[HSE06 + spin-orbit coupling] Cs2SiP2 (Ibam), holes: Seebeck coefficient at 900 K (doping 1e+18 per cm³) = 654 μV/K, Seebeck coefficient at 900 K (doping 1e+19 per cm³) = 456 μV/K, Seebeck coefficient at 900 K (doping 1e+20 per cm³) = 264 μV/K, Seebeck coefficient at 900 K (doping 1e+21 per cm³) = 93 μV/K
[r²SCAN + spin-orbit coupling] baddeleyite-type hafnium dioxide, n-type carriers: Seebeck coefficient at 900 K (doping 1e+18 per cm³) = -739 μV/K, Seebeck coefficient at 900 K (doping 1e+19 per cm³) = -540 μV/K, Seebeck coefficient at 900 K (doping 1e+20 per cm³) = -344 μV/K, Seebeck coefficient at 900 K (doping 1e+21 per cm³) = -164 μV/K
[HSE06 + spin-orbit coupling] K2Cd2O3 (P21/c), n-type carriers: Seebeck coefficient at 900 K (doping 1e+18 per cm³) = -479 μV/K, Seebeck coefficient at 900 K (doping 1e+19 per cm³) = -285 μV/K, Seebeck coefficient at 900 K (doping 1e+20 per cm³) = -117 μV/K
[r²SCAN + spin-orbit coupling] BiSe2 (C2/m), holes (remark: The undoped crystal's own electrons and holes change the coefficient by 10 μV/K or more up to 10¹⁸ per cm³ at 600 K and up to 10¹⁹ at 900 K, and the second set's often at heavier doping and lower temperature too. Those values hang on the gap, and on giving electrons and holes the same relaxation time. r2SCAN usually makes a gap too narrow. HSE06 gives these bands a gap of 0.70 eV): Seebeck coefficient at 900 K (doping 1e+18 per cm³) = 86 μV/K, Seebeck coefficient at 900 K (doping 1e+19 per cm³) = 352 μV/K, Seebeck coefficient at 900 K (doping 1e+20 per cm³) = 261 μV/K, Seebeck coefficient at 900 K (doping 1e+21 per cm³) = 114 μV/K
[r²SCAN + spin-orbit coupling] SnGeSi2 (I-42d), holes (remark: The undoped crystal's own electrons and holes change the coefficient by 10 μV/K or more up to 10¹⁹ per cm³ at 900 K, and the second set's often at heavier doping and lower temperature too. Those values hang on the gap, and on giving electrons and holes the same relaxation time. r2SCAN usually makes a gap too narrow. HSE06 gives these bands a gap of 0.97 eV): Seebeck coefficient at 900 K (doping 1e+18 per cm³) = 181 μV/K, Seebeck coefficient at 900 K (doping 1e+19 per cm³) = 390 μV/K, Seebeck coefficient at 900 K (doping 1e+20 per cm³) = 222 μV/K, Seebeck coefficient at 900 K (doping 1e+21 per cm³) = 87 μV/K
[HSE06 + spin-orbit coupling] Cu4HfS4 (I-42m), n-type carriers: Seebeck coefficient at 900 K (doping 1e+18 per cm³) = -674 μV/K, Seebeck coefficient at 900 K (doping 1e+19 per cm³) = -476 μV/K, Seebeck coefficient at 900 K (doping 1e+20 per cm³) = -283 μV/K, Seebeck coefficient at 900 K (doping 1e+21 per cm³) = -127 μV/K
[HSE06 + spin-orbit coupling] Na3H5Se4O16 (P-1), holes (remark: The holes are so heavy that they may hop rather than move in bands, which the calculation assumes): Seebeck coefficient at 900 K (doping 1e+18 per cm³) = 883 μV/K, Seebeck coefficient at 900 K (doping 1e+19 per cm³) = 685 μV/K, Seebeck coefficient at 900 K (doping 1e+20 per cm³) = 486 μV/K, Seebeck coefficient at 900 K (doping 1e+21 per cm³) = 288 μV/K
[HSE06 + spin-orbit coupling] Ba2Ca3Bi4 (P21/c), n-type carriers: Seebeck coefficient at 900 K (doping 1e+18 per cm³) = 135 μV/K, Seebeck coefficient at 900 K (doping 1e+19 per cm³) = 97 μV/K, Seebeck coefficient at 900 K (doping 1e+20 per cm³) = -185 μV/K, Seebeck coefficient at 900 K (doping 1e+21 per cm³) = -129 μV/K